Computed values

With r2SCAN+U+rVV10, we obtain for Fe1 Na1 O2 (space group Pmmn) a unit-cell volume (Z = 2) of 83.68 Å³ and a volume per atom of 10.46 Å³.
With MACE-MPA-0 (machine-learned potential), we obtain for As1 Bi1 Ga2 (space group I-42d) a volume of the conventional unit cell of 449.3 Å³, a number of formula units Z of 4 and a volume per atom of 28.08 Å³.